Simulation summary

formula	symmetry	method	remark	result
neodymium gallate (100) on xenon (110)	-	r2SCAN+rVV10 with HSE06 band edges	4f levels left out	valence band offset (film relative to the substrate) 0.86 eV; conduction band offset (film relative to the substrate) -0.43 eV
Hf4CN3	R-3m	r²SCAN	-	interband imaginary permittivity ε″ at 0.5 eV 30; interband imaginary permittivity ε″ at 0.75 eV 41; interband imaginary permittivity ε″ at 1 eV 11; interband imaginary permittivity ε″ at 1.25 eV 4.6; interband imaginary permittivity ε″ at 1.5 eV 2.4; interband imaginary permittivity ε″ at 2 eV 1.0